Calculated properties

- ZrNi2Si3 in C2/m: LDA average DOS within approximately ±0.4 eV of the Fermi level 0.386 states/eV per atom
- Ti6NiAg3Al2 in I4mm: r2SCAN+rVV10 average DOS within approximately ±0.4 eV of the Fermi level 1.032 states/eV per atom